Simulation summary

[r2SCAN+rVV10] C15 NdMg2(110)/TiSi2(021) (Cmcm) junction: work of separation W_sep = 2.51 J m-2, minimum interfacial distance = 2.59 angstrom, junction contact potential = -1.67 eV
[r2SCAN+rVV10] delafossite PtCoO2(01-12)/zinc-blende AlSb(110) junction (remark: this method failed a lab check: work of separation): work of separation W_sep = 1.79 J m-2
[r2SCAN+rVV10] tetragonal BiOF(001)/half-Heusler TmNiSb(110) junction: work of separation W_sep = 1.47 J m-2, minimum interfacial distance = 2.09 angstrom, interfacial dipole shift = 0.55 eV
[r2SCAN+rVV10] hexagonal MoS2(0001)/Ruddlesden-Popper Ba2ZrS4(110) junction: work of separation W_sep = 0.22 J m-2, minimum interfacial distance = 3.01 angstrom, interfacial dipole shift = 0.18 eV
[r2SCAN+rVV10] fcc Pb(100)/cubic CsHgF3(100) junction (remark: this method failed a lab check: work of separation): work of separation W_sep = 1.63 J m-2
[r2SCAN+rVV10] I4/mmm In(110) on P63/mmc Cr2AlC(0001), fit 2: work of separation W_sep = 2.99 J m-2, minimum interfacial distance = 2.71 angstrom, junction contact potential = -0.562 eV
[r2SCAN+rVV10] rhombohedral AlF3(10-14)/X1-La2SiO5(100) junction, fit 2: work of separation W_sep = 1.02 J m-2, minimum interfacial distance = 1.78 angstrom, interfacial dipole shift = 3.51 eV
[r2SCAN+rVV10] In(101)/MoSi2(101): work of separation W_sep = 1.71 J m-2, work of adhesion (capped at twice the metal surface energy) = 1.03 J m-2, angle of contact = 0 deg, interfacial distance = 2.24 angstrom
[r2SCAN+rVV10] trigonal TiSe2(0001)/cubic SrTe(100) junction (remark: this method failed a lab check: work of separation): work of separation W_sep = 0.380 J m-2
[r2SCAN+rVV10] fcc Au(100)/hexagonal YCuO2(11-20) junction (remark: this method failed a lab check: work of separation): work of separation W_sep = 1.16 J m-2
[r2SCAN+rVV10] B2 HoRh(110)/tetragonal ZnSiAs2(110) junction (remark: this method failed a lab check: work of separation): work of separation W_sep = 2.10 J m-2
[r2SCAN+rVV10] P42/mnm IrO2(100) on R3m BaTiO3(11-20) (remark: this method failed a lab check: work of separation): work of separation W_sep = 1.96 J m-2